BaTiTeO₆ [P3̄1c, no. 163] was studied in DFT-HSE06, where its calculated band gap equals 4.29 eV.

Within DFT-HSE06, Na5H29I2O24 [P-1] is found to have a calculated band gap of 3.89 eV.